First-principles data

We ran r2SCAN+rVV10 with HSE06 band edges on the I4/mmm Sr3Ti2O7(001)/Pnma CaTiO3(010) interface and found that its valence offset (film less substrate) is 0.113 eV and its conduction offset (film less substrate) is -0.361 eV.